DFT results

Compound, Symmetry, Functional, Result
Tl₃TaS₄, I4̄3m, r2SCAN, unit cell volume (16 atoms) 465.0 Å³; volume per atom 29.06 Å³
RbSbO3, P3, r2SCAN, unit cell volume 504.9 Å³; number of atoms in the cell 30; volume per atom 16.83 Å³
Ba2CdO3, C2/c, MACE-MPA-0 (machine-learned potential), unit cell volume 976.3 Å³; number of formula units Z 8
Ti₂MnIr₂AgAl₂, P4̄m2, r2SCAN, unit cell volume (8 atoms) 113.5 Å³